Simulation summary

| compound | space group | method | result |
|---|---|---|---|
| monoclinic Y3Pd2Ge4 | No. 12 | r2SCAN | elastic shear modulus 51.5 GPa; elastic modulus (E) 132 GPa; Poisson coefficient 0.29; crystal density 7.08 g/cm³; incompressibility K 102 GPa; universal anisotropy 0.79 |
| Ta5Nb2 | I4/mmm | r2SCAN | elastic shear modulus 50.1 GPa; elastic modulus (E) 139 GPa; Poisson coefficient 0.38; crystal density 14.3 g/cm³; incompressibility K 195 GPa; universal anisotropy 0.10 |
| triclinic C12H14N2O10U | No. 2 | r2SCAN+rVV10 | elastic shear modulus 6.3 GPa; elastic modulus (E) 16.2 GPa; Poisson coefficient 0.29; crystal density 2.36 g/cm³; incompressibility K 12.6 GPa; universal anisotropy 1.8 |
| orthorhombic ErZn2 | No. 74 | PBEsol | elastic shear modulus 45 GPa; elastic modulus (E) 113 GPa |
| orthorhombic PdPtS2 | No. 47 | r2SCAN | elastic shear modulus 28 GPa; elastic modulus (E) 78 GPa |
| monoclinic C13H9CoN5O5 | No. 15 | r2SCAN+rVV10 | elastic shear modulus 14.6 GPa; elastic modulus (E) 38.4 GPa; Poisson coefficient 0.31; crystal density 2.01 g/cm³; incompressibility K 25.0 GPa; universal anisotropy 7.1 |
| TlEuMo2O8 | Pbcn | r2SCAN | elastic shear modulus 14.9 GPa; elastic modulus (E) 39.4 GPa; Poisson coefficient 0.33; crystal density 5.79 g/cm³; incompressibility K 33.7 GPa; universal anisotropy 2.3 |
| Heusler Ni2MnSn | No. 225 | r2SCAN | elastic shear modulus 47 GPa; elastic modulus (E) 128 GPa |
| rhombohedral SrLa2Co | No. 160 | r2SCAN | elastic shear modulus 8.0 GPa; elastic modulus (E) 21.4 GPa; Poisson coefficient 0.34; crystal density 4.79 g/cm³; incompressibility K 21.0 GPa; universal anisotropy 0.67 |
| cubic Sr2ZrNbO6 | No. 225 | r2SCAN | elastic shear modulus 88.3 GPa; elastic modulus (E) 227 GPa; Poisson coefficient 0.29; crystal density 5.52 g/cm³; incompressibility K 177 GPa; universal anisotropy 0.67 |
| monoclinic NiPt2Cu2 | No. 12 | r2SCAN | elastic shear modulus 62.8 GPa; elastic modulus (E) 171 GPa; Poisson coefficient 0.36; crystal density 14.7 g/cm³; incompressibility K 206 GPa; universal anisotropy 1.3 |
| rhombohedral Mn2IBrCl2 | No. 160 | r2SCAN+U+rVV10 | elastic shear modulus 12.1 GPa; elastic modulus (E) 30.8 GPa; Poisson coefficient 0.27; crystal density 4.04 g/cm³; incompressibility K 19.7 GPa; universal anisotropy 2.4 |
| perovskite TmCoO3 | - | r2SCAN+U | elastic shear modulus 117 GPa; elastic modulus (E) 301 GPa |
| tetragonal Y4InSe3 | No. 139 | r2SCAN+rVV10 | elastic shear modulus 44.4 GPa; elastic modulus (E) 111 GPa; Poisson coefficient 0.25; crystal density 5.82 g/cm³; incompressibility K 73.6 GPa; universal anisotropy 1.3 |
| monoclinic Zr3PdGa3 | No. 12 | r2SCAN | elastic shear modulus 64.5 GPa; elastic modulus (E) 166 GPa; Poisson coefficient 0.29; crystal density 7.54 g/cm³; incompressibility K 131 GPa; universal anisotropy 0.63 |
| hexagonal Zr5CP3 | No. 193 | r2SCAN | elastic shear modulus 95.7 GPa; elastic modulus (E) 239 GPa; Poisson coefficient 0.25; crystal density 6.34 g/cm³; incompressibility K 158 GPa; universal anisotropy 0.35 |